Q: What does HSE give for MnRb4SbCl12 (space group P4/mmm)?
A: The calculated bandgap is 1.01 eV.

Q: What does HSE06 with spin–orbit coupling give for Cd3Te2Se (space group Cc)?
A: The intrinsic conductivity per unit relaxation time (σ/τ) along the best-conducting principal axis at T = 900 K is 0.0022 ×10¹⁸ per Ω m s, the second-largest principal value of intrinsic σ/τ at 900 K is 0.0021 ×10¹⁸ per Ω m s and the intrinsic conductivity per relaxation time σ/τ at 900 K along the least conductive axis is 0.0021 ×10¹⁸ per Ω m s.

Task: estimate the r²SCAN result for Sn2Pt3 (space group Cmcm).
Answer: crystal density 14.46 g/cm3, E_compound − E_competing phases 24 meV per atom, cohesive energy of the solid 5.21 eV per atom and DOS at the Fermi level 0.35 per eV per atom

Task: estimate the r²SCAN result for In2PtNiMg2Li2 (space group P-4m2).
Answer: In quadrupolar coupling constant C_Q (absolute value) 23.2 MHz and highest nuclear quadrupole resonance frequency of indium 3.57 MHz

Q: What does r²SCAN+U+rVV10 give for Cs2PbMnBr6 (space group P-3m1)?
A: The mean Cs Bader volume is 41.1 Å3, the mean Pb Bader volume is 24.5 Å3, the mean Mn Bader volume is 12.3 Å3 and the mean Br Bader volume is 39.4 Å3.

Task: estimate the r²SCAN result for InPd3Sr3 (space group Cmcm) (remark: metallic, and in good metals electrons carry most of the heat).
Answer: Pugh's ductility index (B/G) 2.51, speed of sound (longitudinal) 3.47 km/s, transverse elastic wave velocity v_t 1.77 km/s, average acoustic velocity 1.98 km/s, Debye temperature 198 K and glass limit of κ_lat 0.44 W m-1 K-1

Q: What does r²SCAN give for GaY4Ge3 (space group Pmm2)?
A: The unscreened Drude plasma energy is 3.48 eV, the lowest principal unscreened plasma frequency is 1.89 eV, the lowest plasmon frequency is 14.56 eV, the percentage of solar radiation absorbed by an opaque slab is 53 %, the luminous transmittance T_lum for a 10 nm thin film is 31 % and the spectral width of the hyperbolic regime is 0.00 eV.

Task: estimate the r²SCAN result for ZnNi4Sr2As3 (space group P-4m2).
Answer: elastic constant C11 175 GPa, elastic constant C12 43.7 GPa, elastic constant C13 78.6 GPa, elastic constant C33 151 GPa, elastic constant C44 56.0 GPa and elastic constant C66 32.8 GPa